DFT results

| Compound | Symmetry | Theory | Energy below which phonons contribute half of the electrical resistivity at 77 K [meV] |
|---|---|---|---|
| AlNb6Te | Pm-3 | PBEsol + SOC | 17 |
| Pd4SrP2 | P4_2/mnm | r²SCAN | 8.2 |
| In3Zr | I4/mmm | r²SCAN | 12 |
| SnLu3C | Pm-3m | PBEsol + SOC | 11 |
| Sc2Ni2Sn | P4/mbm | PBEsol + SOC | 14 |
| PbAgHo | P6_3mc | r²SCAN | 7.8 |
| BaTaS3 | P63/mmc | PBEsol + SOC | 14 |
| NbTaC2 | P4/mmm | PBEsol + SOC | 17 |
| TiP-type HfAs | - | PBEsol + SOC | 13 |
| PdSbSe | P213 | r²SCAN | 12 |
| ZrSb | P2_13 | PBEsol + SOC | 15 |
| CuScSi | Pnma | r²SCAN | 15 |
| Al3Pd2Sm | P6/mmm | r²SCAN | 13 |